Simulation summary

La3AlGe (Fmmm) by r2SCAN -> mean Bader charge (La) 1.03 e, mean Bader charge (Al) -1.40 e, mean Bader charge (Ge) -1.70 e
CdGaON (Pca21), N on O's site, in equilibrium with the phases into which the crystal would decompose by r²SCAN with HSE06 band edges -> formation energy with Fermi level at valence band top (charge 0) 1.91 eV, formation energy with Fermi level at valence band top (charge -1) 2.90 eV
Ba2Pt4In3Sb (P-4m2), 121Sb Mössbauer parameters by r2SCAN -> isomer shift against InSb (Sb) 0.84 mm/s, quadrupole coupling (Sb) 4.68 mm/s, field gradient Vzz (Sb) -10.7 ×10²¹ V/m², field gradient's asymmetry (Sb) 0.00
Hf2PtS6 (R-3), on the lattice of Hf2PtSe6 by HSE06+D3(BJ) -> computed smallest direct gap 2.394 eV